formula  symmetry  method  result
C3Lu2N6  No. 155  HSE12s  volume of the unit cell (hexagonal axes, Z = 3) 507.6 Å³
Pb5S2SeTe2  I4mm  HSE06  volume of the unit cell 623.0 Å³; number of atoms in the cell 20
Ta5Ti3  Im-3m  PBEsol  volume of the unit cell 273.6 Å³; number of atoms in the cell 16
ZnSiSb2  R3m  PBE  volume of the unit cell (hexagonal axes) 341.4 Å³; number of formula units Z 3; volume per atom 28.45 Å³
YMg8Cu4  I4/mmm  r2SCAN  volume of the unit cell 478.9 Å³; number of formula units Z 2
Ba8Mg3RuW4O24  Pm-3m  r2SCAN+U  volume of the unit cell 532.0 Å³; number of formula units Z 1; volume per atom 13.30 Å³
Co21Ni2Pt  No. 71  PBEsol  volume of the unit cell 510.9 Å³; number of formula units Z 2; volume per atom 10.64 Å³
Sc2In2AlN5  C2/m  MACE-MPA-0 (machine-learned potential)  volume of the unit cell 231.0 Å³; number of formula units Z 2; volume per atom 11.55 Å³
MoSi8TiZr2  No. 3  PBE  volume of the unit cell (12 atoms) 182.4 Å³
Cd2MgTe4Zn  No. 111  HSE06  volume of the unit cell (8 atoms) 266.0 Å³; volume per atom 33.24 Å³
Al2BaHfO6  No. 123  MACE-MPA-0 (machine-learned potential)  volume of the unit cell 108.4 Å³; number of formula units Z 1; volume per atom 10.84 Å³
CaNbF6  R-3m  r2SCAN  volume of the unit cell (hexagonal axes) 453.1 Å³; number of atoms in the cell 24; volume per atom 18.88 Å³